Computed values

ZrAgIn2 in P4/mmm / PBEsol / unit cell volume (4 atoms) 80.67 Å³
monoclinic VMoSiGe3 in Cm, no. 8 / MACE-MPA-0 (machine-learned potential) / unit cell volume (Z = 4) 352.2 Å³
monoclinic YSc2InN4 in Cm, no. 8 / r2SCAN / unit cell volume (16 atoms) 201.5 Å³
orthorhombic Mn2ZrWO8 in Cmmm, no. 65 / r2SCAN (remark: not the ground state) / unit-cell volume 275.8 Å³ / number of formula units Z 2